Simulation summary

formula & symmetry & system & theory & result \\
\hline
Bi5CuS8 & C2 & at 300 K & DFT-r2SCAN & κ-weighted median phonon group velocity for transport along the most conductive direction 1.3 km/s; median τ of heat-carrying phonons along the κ_max direction 9.8 ps \\
Ce2(CN2)NCl & Cmmm, orthorhombic & at T = 300 K & DFT-r2SCAN & κ-weighted median phonon group velocity for transport along the most conductive direction 1.9 km/s; median τ of heat-carrying phonons along the κ_max direction 5.3 ps \\
BaPd(PO4)2 & C2/m, monoclinic & at T = 300 K & DFT-r2SCAN & κ-weighted median phonon group velocity for transport along the most conductive direction 2.4 km/s \\
Ga2AlTe3 & C2/m, monoclinic & at T = 600 K & r²SCAN+rVV10 & median v_g of heat-carrying phonons along the direction of lowest κ 0.68 km/s; median lifetime of heat-carrying phonons along the direction of lowest thermal conductivity 25 ps \\
TbAsSe & Pnma, orthorhombic & at T = 600 K & DFT-r2SCAN & median v_g of heat-carrying phonons along the direction of lowest κ 1.6 km/s; median lifetime of heat-carrying phonons along the direction of lowest thermal conductivity 5.5 ps \\
NdP5 & P21/m, monoclinic & at T = 300 K & DFT-r2SCAN & median v_g of heat-carrying phonons along the direction of lowest κ 1.7 km/s; median lifetime of heat-carrying phonons along the direction of lowest thermal conductivity 19 ps \\
bradleyite (Na3Mg(CO3)(PO4)) & - & at T = 300 K & DFT-r2SCAN & median group velocity of heat-carrying phonons 3.3 km/s \\
KYCu2O4 & P4/mmm, tetragonal & at T = 300 K & DFT-r2SCAN & κ-weighted median phonon group velocity for transport along the most conductive direction 3.4 km/s; median τ of heat-carrying phonons along the κ_max direction 5.9 ps \\
CsBeCrSe3 & Cmcm, orthorhombic & at T = 300 K & r²SCAN+rVV10 & κ-weighted median phonon group velocity for transport along the most conductive direction 1.6 km/s; median τ of heat-carrying phonons along the κ_max direction 6.4 ps \\
CoMn2O6 & C2/m, monoclinic & at T = 300 K & r²SCAN+U+rVV10 & κ-weighted median phonon group velocity for transport along the most conductive direction 4.5 km/s; median τ of heat-carrying phonons along the κ_max direction 16 ps \\
BaBOF3 & P21/c & at 300 K & DFT-r2SCAN & median v_g of heat-carrying phonons along the direction of lowest κ 1.7 km/s; median lifetime of heat-carrying phonons along the direction of lowest thermal conductivity 5.0 ps \\
RbAlSiO4 & Pna21, orthorhombic & at T = 300 K & DFT-r2SCAN & median group velocity of heat-carrying phonons 2.4 km/s \\
Ca3Sn2S7 & P63, hexagonal & at T = 600 K & r²SCAN+rVV10 & median v_g of heat-carrying phonons along the direction of lowest κ 1.7 km/s; median lifetime of heat-carrying phonons along the direction of lowest thermal conductivity 13 ps \\
NiPtIrO6 & P-31c, trigonal & at T = 300 K & r²SCAN+U & κ-weighted median phonon group velocity for transport along the most conductive direction 2.0 km/s; median τ of heat-carrying phonons along the κ_max direction 18 ps \\
SrVHTeO6 & P21/c, monoclinic & at T = 300 K & DFT-r2SCAN & κ-weighted median phonon group velocity for transport along the most conductive direction 1.8 km/s \\
ThNI & P4/nmm & at 300 K & r²SCAN+rVV10 & κ-weighted median phonon group velocity for transport along the most conductive direction 1.8 km/s; median τ of heat-carrying phonons along the κ_max direction 17 ps \\
beta-tellurium dioxide & Pbca, orthorhombic & at T = 300 K & r²SCAN+rVV10 & median v_g of heat-carrying phonons along the direction of lowest κ 1.2 km/s; median lifetime of heat-carrying phonons along the direction of lowest thermal conductivity 19 ps \\
stibivanite-2O (VSb2O5) & - & at T = 300 K & r²SCAN+U & κ-weighted median phonon group velocity for transport along the most conductive direction 1.8 km/s; median τ of heat-carrying phonons along the κ_max direction 5.9 ps \\
ordered Na0.5Li0.5NbO2 & P-3m1, trigonal & at T = 600 K & DFT-r2SCAN & κ-weighted median phonon group velocity for transport along the most conductive direction 3.4 km/s; median τ of heat-carrying phonons along the κ_max direction 2.0 ps \\
CrMoSe2S2 & P-6m2, hexagonal & at T = 300 K & r²SCAN+rVV10 & median v_g of heat-carrying phonons along the direction of lowest κ 1.4 km/s; median lifetime of heat-carrying phonons along the direction of lowest thermal conductivity 79 ps \\
In3AsSe3 & Pmn21 & at 600 K & r²SCAN+rVV10 & median v_g of heat-carrying phonons along the direction of lowest κ 1.1 km/s; median lifetime of heat-carrying phonons along the direction of lowest thermal conductivity 9.5 ps \\
TaO2I & Cmcm, orthorhombic & at T = 300 K & r²SCAN+rVV10 & κ-weighted median phonon group velocity for transport along the most conductive direction 4.2 km/s; median τ of heat-carrying phonons along the κ_max direction 7.0 ps \\
YCuZnP2 & P3m1, trigonal & at T = 300 K & DFT-r2SCAN & κ-weighted median phonon group velocity for transport along the most conductive direction 2.1 km/s; median τ of heat-carrying phonons along the κ_max direction 13 ps \\